formula	space group	method	result
B6 Nb1 Zr2	R$\bar{3}$m	DFT-PBEsol	unit cell volume (hexagonal axes, Z = 3) 262.6 Å³
Ge1 Si3 W2	Amm2	AM05	unit cell volume 163.6 Å³; number of formula units Z 2
Mo1 Re1 Ta2	Fm$\bar{3}$m	rSCAN	unit cell volume 262.1 Å³; number of formula units Z 4
Cu2 S4 V1	P$\bar{4}$2m	rVV10	unit cell volume 147.3 Å³; number of atoms in the cell 7
Br1 Cl1 F2 Sr2	P4mm	DFT-PBEsol	unit cell volume 121.7 Å³; number of atoms in the cell 6
In1 Pt2 Zn1	Pmm2	DFT-r2SCAN	unit cell volume (Z = 1) 64.18 Å³
Ge1 K1 O5 Ta1	C2/c	DFT-HSE06	unit cell volume 441.0 Å³; number of formula units Z 4; volume per atom 13.78 Å³
PtPdTe3S	P3m1	r²SCAN+D3(BJ)	unit cell volume (Z = 1) 135.1 Å³
Sc1 Sn2 Zr3	P$\bar{4}$m2	MACE-MPA-0 (machine-learned potential)	unit cell volume 138.0 Å³; number of atoms in the cell 6
Hg4 O8 S1 Te1	P2	rev-vdW-DF2	unit cell volume 256.5 Å³; number of atoms in the cell 14; volume per atom 18.32 Å³
Hg2 Pd1 Ta1	P4/mmm	DFT (LDA)	unit cell volume (4 atoms) 70.17 Å³
Al1 Na1 S2	I$\bar{4}$2d	PET-OMAD-S (machine-learned potential)	unit cell volume 357.2 Å³; number of formula units Z 4
O2 Sn1 Zn1	P4mm	PBE+D3(BJ)	unit cell volume 67.08 Å³; number of formula units Z 1
galena (PbS)	Fm$\bar{3}$m	DFT (LDA)	unit cell volume 195.7 Å³; number of atoms in the cell 8
Mo$_2$GaC MAX phase	P6$_3$/mmc	SCAN+rVV10	unit cell volume 104.5 Å³; number of atoms in the cell 8; volume per atom 13.07 Å³
ThNF	R-3m	DFT-r2SCAN	unit cell volume (hexagonal axes, Z = 6) 282.8 Å³
Au6 Si1	P4/mmm	DFT-HSE06	unit cell volume (7 atoms) 123.8 Å³
C8 Mo2 Ti3 Zr3	P3m1	BEEF-vdW	unit cell volume 229.9 Å³; number of formula units Z 1
S1 Te1 Zn2	R3m	PET-OMAD-S (machine-learned potential)	unit cell volume (hexagonal axes) 562.8 Å³; number of formula units Z 6; volume per atom 23.45 Å³
Li8Ba2Bi3Sb	Pm	DFT-PBEsol	unit cell volume 348.6 Å³; number of formula units Z 1; volume per atom 24.90 Å³
Si4 Ta1 W1	Cmmm	DFT-r2SCAN	unit cell volume (12 atoms) 167.2 Å³
H3 O3 Pu1	P6$_3$	r²SCAN+rVV10	unit cell volume (14 atoms) 131.2 Å³; volume per atom 9.370 Å³
F6 Li2 Si1	P$\bar{3}$1m	vdW-DF2	unit cell volume (Z = 1) 85.54 Å³
Co1 Si1	R$\bar{3}$m	DFT-r2SCAN	unit cell volume (hexagonal axes) 63.19 Å³; number of atoms in the cell 6